| Crystal | Symmetry | Functional | Remark | Result |
|---|---|---|---|---|
| LaIn₂BiTe₃S | Pm, #6 | PET-OMat-S (machine-learned potential) | - | cell volume (8 atoms) 282.5 Å³ |
| In4P3As | P3m1 | hybrid DFT (HSE06) | - | cell volume 210.9 Å³; number of atoms in the cell 8 |
| LiCuSc2Te4 | I-42m | hybrid DFT (HSE06) | - | cell volume (Z = 2) 514.2 Å³ |
| ordered Hf₀.₅Ti₁.₅Zn | P3̄m1, #164 | DFT-PBEsol | - | cell volume 98.07 Å³; number of atoms in the cell 6 |
| LiScS₂ | R3̄m, #166 | DFT (r2SCAN) | - | cell volume (hexagonal axes) 215.0 Å³; number of atoms in the cell 12 |
| Mn₅Ga₂Pb | I4̄m2, #119 | PET-OMat-S (machine-learned potential) | not the ground state | cell volume 232.6 Å³; number of atoms in the cell 16; volume per atom 14.54 Å³ |
| Y₂HfSi | Cm, #8 | DFT (r2SCAN) | - | cell volume 4006 Å³; number of formula units Z 40; volume per atom 25.04 Å³ |
| Sc₅MnPd₄ | P4/mmm, #123 | MS0 | - | cell volume (10 atoms) 181.6 Å³ |
| Ge₃TiO₈ | Pmmm, #47 | PET-OMat-S (machine-learned potential) | - | cell volume (12 atoms) 120.3 Å³ |
| Ca2ZnCd3Ga2Al2 | C2 | hybrid DFT (HSE06) | - | cell volume 438.0 Å³; number of formula units Z 2; volume per atom 21.90 Å³ |
| Nb₂MoTcB₆ | Amm2, #38 | DFT (r2SCAN) | - | cell volume (Z = 2) 191.8 Å³ |
| LuScO₂I₂ | P4mm, #99 | SevenNet-l3i5+D3(BJ) (machine-learned potential) | - | cell volume (6 atoms) 128.3 Å³ |
| LiAgB₂C₂ | P3̄m1, #164 | DFT-PBEsol | - | cell volume (6 atoms) 51.94 Å³ |
| Lu₄AsTe₃ | Cmmm, #65 | DFT (r2SCAN) | - | cell volume (16 atoms) 423.5 Å³ |
| ScAlO₃ | Cm, #8 | DFT-PBEsol | - | cell volume (20 atoms) 222.4 Å³ |
| LaAgCu | P6̄m2, #187 | PET-OMat-S (machine-learned potential) | - | cell volume 68.92 Å³; number of atoms in the cell 3; volume per atom 22.97 Å³ |
| Ag₆GaSb | Pmm2, #25 | DFT (r2SCAN) | - | cell volume 145.8 Å³; number of formula units Z 1 |
| Y3MnAl3Pb2 | P-62m | optPBE-vdW | - | cell volume 205.0 Å³; number of atoms in the cell 9; volume per atom 22.78 Å³ |
| TiO2(B) | C2/m | CHGNet 0.3.0 (machine-learned potential) | - | cell volume 293.8 Å³; number of atoms in the cell 24; volume per atom 12.24 Å³ |
| Mg₃CdS₄ | Pm3̄m, #221 | DFT (r2SCAN) | - | cell volume 147.6 Å³; number of formula units Z 1 |
| NaCl-type SnS | - | rev-vdW-DF2 | - | cell volume (8 atoms) 196.7 Å³ |
| Cu₃GaAl₂O₆ | P3̄m1, #164 | DFT (r2SCAN) | - | cell volume (12 atoms) 122.8 Å³ |
| ScSi | Pnma, #62 | PET-OMAD-S (machine-learned potential) | - | cell volume (8 atoms) 140.7 Å³ |
| epsilon-Hf₃N₂ | - | DFT (r2SCAN) | - | cell volume (hexagonal axes, Z = 3) 207.4 Å³ |
| α-PbO2-type SnO₂ | - | DFT (r2SCAN) | - | cell volume 142.4 Å³; number of formula units Z 4 |
| B2 RuSi | - | HSEsol | - | cell volume 24.04 Å³; number of atoms in the cell 2 |
| CrTi₂VC₄ | C2/m, #12 | GFN1-xTB (tight binding) | - | cell volume (16 atoms) 137.7 Å³ |
| NiGeS | Pca2₁, #29 | DFT (r2SCAN) | - | cell volume (Z = 4) 177.5 Å³ |
| La2Cu3In5 | Ibam | DFT (r2SCAN) | - | cell volume (Z = 4) 908.0 Å³ |
| Fe₄Ir₈In₃Ga | Pm3̄m, #221 | DFT-PBEsol | - | cell volume 232.0 Å³; number of formula units Z 1 |
| ordered ZnSe₀.₂₅Te₀.₇₅ | R3m, #160 | SCAN+rVV10 | - | cell volume (hexagonal axes) 635.0 Å³; number of atoms in the cell 24; volume per atom 26.46 Å³ |
| tetragonal double perovskite Sr₂CdWO₆ | - | DFT (r2SCAN) | - | cell volume (Z = 2) 272.8 Å³; volume per atom 13.64 Å³ |